compound	space group	case	theory	remark	result	experiment
ZnMn₃Cr₈S₁₆	#160	-	r²SCAN	-	magnetization 0.43 T	-
CoPd	#63	-	r²SCAN	-	formation enthalpy 0.0 eV/atom	-
C10H12N2	P21/c	-	r2SCAN+rVV10	-	occupation n_2p per C atom 2.9; VBM-referenced center of mass of the occupied C 2p partial DOS -4.94 eV; occupation n_1s per H atom 0.7; VBM-referenced center of mass of the occupied H 1s partial DOS -6.60 eV; occupation n_2p per N atom 3.5; VBM-referenced center of mass of the occupied N 2p partial DOS -6.25 eV	-
Ag₃RhCl₆	#14	-	r²SCAN	-	E above hull 14 meV per atom; cohesive energy Ec 2.91 eV/atom; density 4.99 g/cm³	-
Ga3SbAs2	Cmc21	-	r2SCAN+rVV10	-	mean atomic volume 24 Å³/atom	-
Lu₃SnO	#221	-	r²SCAN	-	density 10.97 g/cm³; ΔE vs. competing phases 252 meV per atom; cohesive energy Ec 5.25 eV/atom; density of states at the Fermi level 0.91 per eV per atom	-
PbCd₅O₄(BO₃)₂	#62	-	r²SCAN	no self-trapped carrier was found	energy gain on self-trapping of an excess electron 0.00 eV	-
Ag2Te4O11	P-1	-	r²SCAN	-	occupation n_4d per Ag atom 9.9; VBM-referenced center of mass of the occupied Ag 4d partial DOS -1.20 eV; occupation n_5s per Te atom 1.1; VBM-referenced center of mass of the occupied Te 5s partial DOS -9.37 eV; occupation n_5p per Te atom 1.5; VBM-referenced center of mass of the occupied Te 5p partial DOS -5.76 eV	-
MnHfSnO₆	#102	-	r2SCAN+U	-	Pugh's ratio B/G 2.04; longitudinal speed of sound 7.07 km s⁻¹; shear wave velocity 3.85 km s⁻¹; mean sound speed 4.29 km s⁻¹; Debye characteristic temperature 570 K; minimum lattice thermal conductivity κ_min 1.6 W/m·K	-
CaLaIn₂	#139	-	r²SCAN	-	ρλ along the worst axis 41.5 ×10⁻¹⁶ Ω m²	-
Ba₂SnSe₂S₂	#11	-	r2SCAN+rVV10	without LO-TO splitting	highest Γ-point phonon frequency 370 cm⁻¹	-
ZrO2	P42/nmc	interstitial W	HSE	-	(5+/6+) CTL above the VBM 2.39 eV; (5+/6+) CTL below the CBM 3.32 eV; (4+/5+) CTL above the VBM 2.51 eV; (4+/5+) CTL below the CBM 3.21 eV; (2+/4+) CTL above the VBM 2.95 eV; (2+/4+) CTL below the CBM 2.77 eV	-
Rb2Na2ZrS3Se	P1	on the lattice of Cs2Na2ZrS3Se	GGA-PBEsol	-	lowest zone-center optical phonon frequency (negative if imaginary) 35.74 cm⁻¹; average ε∞ 3.069; directionally averaged long-wavelength refractive index 1.752	-
Rb3Ba2NpS6	C2/m	-	r2SCAN+rVV10	-	mean atoms-in-molecules (AIM) basin volume for Rb 29.5 Å3; mean atoms-in-molecules (AIM) basin volume for Ba 27.7 Å3; mean atoms-in-molecules (AIM) basin volume for Np 18.5 Å3; mean atoms-in-molecules (AIM) basin volume for S 35.9 Å3	-
TaNiPd₂	#139	-	r²SCAN	-	absorption cross section per particle volume (C_abs/V) for a small sphere immersed in water, 400 to 700 nm 7.2 μm²/μm³; absorption cross section per particle volume (C_abs/V) for a small sphere immersed in water, 700 to 1350 nm 3.3 μm²/μm³	-
ZrIrGa₅	#123	-	mBEEF	-	mean atomic volume 17 Å³/atom	-
Sc₂Zn₃In₃	#187	-	r²SCAN	-	occupation n_3d per Sc atom 2.2; centroid of the occupied Sc 3d PDOS (EF = 0) -1.79 eV; occupation n_3d per Zn atom 10; centroid of the occupied Zn 3d PDOS (EF = 0) -7.56 eV; occupation n_5s per In atom 1.2; centroid of the occupied In 5s PDOS (EF = 0) -6.06 eV	-
Ti₂AgAl₈	#123	-	WC	-	formation enthalpy -0.2 eV/atom	-
SiO2	C2/m	-	r²SCAN	-	E above hull 17 meV per atom; cohesive energy Ec 6.45 eV/atom; density 1.71 g/cm³	SiO2 (hexagonal quartz-like): density = 2.65 g/cm³; SiO2 (phase not stated): cohesive energy = 6.25 eV per atom (from heats of formation and atomization)
CoNi₇Si₈	#2	Si 2p core electrons, reference: silicon, in space group 227	r²SCAN	-	core-level binding energy referenced to the Fermi level 99.25 eV; XPS chemical shift 0.46 eV; core-level binding energy shift due to initial-state effects 0.77 eV; final-state relaxation component of ΔBE -0.32 eV	-
MnVO₄(1 1 2) surface	#74	outermost layer a half layer of O, subsurface a half layer of Mn, a half layer of O and O	r2SCAN+U	-	surface energy per unit area 1.0 J m-2	-
Li2Ti2RhIrGa2	P-4m2	-	r²SCAN	-	Im ε_inter at ħω = 0.5 eV 16; Im ε_inter at ħω = 0.75 eV 9.4; Im ε_inter at ħω = 1 eV 5.9; Im ε_inter at ħω = 1.25 eV 3.3; Im ε_inter at ħω = 1.5 eV 8.1; Im ε_inter at ħω = 2 eV 30	-
YSc₂Ir₃	#123	-	r²SCAN	-	occupation n_4d per Y atom 2.2; centroid of the occupied Y 4d PDOS (EF = 0) -2.90 eV; occupation n_3d per Sc atom 1.8; centroid of the occupied Sc 3d PDOS (EF = 0) -2.91 eV; occupation n_5d per Ir atom 8.1; centroid of the occupied Ir 5d PDOS (EF = 0) -2.85 eV	-
Ti₂InS	#160	-	HSE	-	mean density of states in a window of roughly ±0.4 eV centred on EF 0.529 states/eV per atom	-